Calculated properties

orthorhombic BaS$_{4}$SnZn [Fdd2], point defect N$_{\mathrm{S}}$, at (0.03, 0.38, 0.63) on the 16b Wyckoff position / r²SCAN+rVV10 with HSE06 band edges / transition level below conduction band (+2/0): 2.85 eV / transition level above valence band (0/-1): 1.15 eV / transition level below conduction band (0/-1): 2.26 eV
monoclinic Ba$_{3}$Nb$_{2}$S$_{9}$ [P2$_{1}$/c] / r²SCAN+rVV10 / energy of formation: -1.7 eV per atom